DFT results

| formula | symmetry | method | remark | result |
|---|---|---|---|---|
| CuAu2AgIn | P3m1, No. 156 | r2SCAN | - | volume of the unit cell 93.62 Å³; number of formula units Z 1; volume per atom 18.72 Å³ |
| AgRh2Ir3Sb4Te2Se6 | P-1, No. 2 | r2SCAN+rVV10 | - | volume of the unit cell 749.5 Å³; number of formula units Z 2 |
| CuAgSn | R-3m, No. 166 | r2SCAN+SOC | - | volume of the unit cell (hexagonal axes) 346.6 Å³; number of formula units Z 6; volume per atom 19.26 Å³ |
| Y5S6 | C2/m, No. 12 | r2SCAN | - | volume of the unit cell (Z = 2) 502.2 Å³ |
| Ga3O3(PO4) | R3m, No. 160 | r2SCAN | - | volume of the unit cell (hexagonal axes, Z = 3) 364.7 Å³; volume per atom 11.05 Å³ |
| AgCuS | Cmcm, No. 63 | PBEsol+D3 | doubtful: it relaxed to a cell whose proportions differ from the given one's by over 8% | volume of the unit cell 199.3 Å³; number of atoms in the cell 12 |
| Zr2C | P-3m1, No. 164 | LDA | - | volume of the unit cell (Z = 1) 49.55 Å³; volume per atom 16.52 Å³ |
| SrCuSe2 | Cmcm, No. 63 | PBEsol | - | volume of the unit cell 406.3 Å³; number of atoms in the cell 16; volume per atom 25.39 Å³ |
| NiAs2 | Pbca, No. 61 | r2SCAN | - | volume of the unit cell 384.5 Å³; number of atoms in the cell 24 |
| TaVMo2 | C2/m, No. 12 | HSE06 | - | volume of the unit cell 123.7 Å³; number of formula units Z 2; volume per atom 15.46 Å³ |
| Ni4Ga5 | R-3m, No. 166 | PBE | - | volume of the unit cell (hexagonal axes, Z = 3) 362.9 Å³ |
| IrGe | P2_13, No. 198 | HISS | - | volume of the unit cell 112.8 Å³; number of formula units Z 4; volume per atom 14.10 Å³ |
| Nb2F5 | Im-3m | r2SCAN | - | volume of the unit cell (Z = 6) 551.9 Å³ |
| Hf4SiC2S | P-6m2, No. 187 | HSE06 | - | volume of the unit cell 121.2 Å³; number of formula units Z 1 |
| Y4Mg3In14Sn3N24 | P3, No. 143 | HSEsol | - | volume of the unit cell 709.4 Å³; number of formula units Z 1 |
| TiTaWMo | Pm, No. 6 | PBEsol | - | volume of the unit cell (Z = 1) 64.09 Å³; volume per atom 16.02 Å³ |
| TiAgAuGa | P4/nmm, No. 129 | MACE-MPA-0 (machine-learned potential) | - | volume of the unit cell (8 atoms) 136.1 Å³ |
| HgZn6Ge7F42 | R-3, No. 148 | r2SCAN | - | volume of the unit cell (hexagonal axes, Z = 3) 2014 Å³; volume per atom 11.99 Å³ |
| HgZnTe2 | P3m1, No. 156 | PET-MAD-S 1.6 (machine-learned potential) | - | volume of the unit cell 127.7 Å³; number of formula units Z 1 |
| Tl2Hg3S4 | C2/c, No. 15 | OFR2 | - | volume of the unit cell (Z = 4) 923.0 Å³ |
| LaVO4 | I4_1/a, No. 88 | MACE-MPA-0 (machine-learned potential) | - | volume of the unit cell (24 atoms) 331.7 Å³; volume per atom 13.82 Å³ |
| LiGeP | R3m, No. 160 | rev-vdW-DF2 | - | volume of the unit cell (hexagonal axes) 185.4 Å³; number of atoms in the cell 9 |
| Yb3PbB | Pm-3m, No. 221 | r2SCAN | - | volume of the unit cell 125.5 Å³; number of atoms in the cell 5 |
| B20 RuGe | - | MACE-MPA-0 (machine-learned potential) | - | volume of the unit cell 117.1 Å³; number of formula units Z 4 |
| Ge6Si5C | Cm | PBEsol | - | volume of the unit cell 468.9 Å³; number of formula units Z 2 |
| 2H-CuScO2 | P63/mmc | PBEsol | - | volume of the unit cell 100.9 Å³; number of formula units Z 2 |
| zinc-blende MnN | F-43m, No. 216 | MACE-MPA-0 (machine-learned potential) | - | volume of the unit cell 79.15 Å³; number of atoms in the cell 8 |
| Fe3Pt | P2/m | PET-OMat-S (machine-learned potential) | - | volume of the unit cell 52.05 Å³; number of atoms in the cell 4 |
| NiAu2AgSn4 | P2/m, No. 10 | SevenNet-l3i5 (machine-learned potential) | - | volume of the unit cell (8 atoms) 177.4 Å³ |
| C2H10N2S5 | P2_12_12, No. 18 | r2SCAN+D3(BJ) | - | volume of the unit cell (Z = 2) 501.5 Å³ |
| CaC18 | P-62m, No. 189 | r2SCAN+rVV10 | - | volume of the unit cell (Z = 1) 176.3 Å³ |
| Pt10SiGe | P-1 | r2SCAN+SOC | doubtful: the cells may differ in a second way, such as a distortion that only some of them made, so their differences needn't come from the stated change | volume of the unit cell 184.6 Å³; number of atoms in the cell 12 |